## tetragonal AmNTe (P4/nmm)
r²SCAN+D3(BJ) results
conventional cell volume: 118.1 Å³
number of formula units Z: 2
volume per atom: 19.69 Å³

## Ni3P4 (C2/m)
GGA-PBE results
conventional cell volume: 182.8 Å³
number of atoms in the cell: 14
volume per atom: 13.06 Å³

## trigonal NbGaN₂ (P3m1)
HSE results
conventional cell volume (Z = 1): 49.52 Å³

## HfSn3Se8 (P-3m1)
PET-OMat-S+D3(BJ) (machine-learned potential) results
conventional cell volume (Z = 1): 305.9 Å³
volume per atom: 25.49 Å³